Calculated properties

With DFT (r2SCAN), we obtain for Ca₅Au₂Ga₂ (No. 64) a fraction of daylight transmitted by a 10-nm-thick film of 34 %, a width of the photon-energy range with hyperbolic dispersion of 0.00 eV and an average interband contribution to Im(ε) in the 800–2500 nm range of 30.
Calculations on Hf4Al3C6 (P63/mmc) with DFT (r2SCAN) yield a fraction of daylight transmitted by a 10-nm-thick film of 47 %, a width of the photon-energy range with hyperbolic dispersion of 0.63 eV and an average interband contribution to Im(ε) in the 800–2500 nm range of 7.8.
With r²SCAN+U, we obtain for Ba2FeO4 (I4/mmm) a fraction of daylight transmitted by a 10-nm-thick film of 68 %, a width of the photon-energy range with hyperbolic dispersion of 0.52 eV and an average interband contribution to Im(ε) in the 800–2500 nm range of 1.9.
With DFT (r2SCAN), we obtain for SrCa₂Au₂ (No. 127) a fraction of daylight transmitted by a 10-nm-thick film of 50 %, a width of the photon-energy range with hyperbolic dispersion of 0.00 eV and an average interband contribution to Im(ε) in the 800–2500 nm range of 34.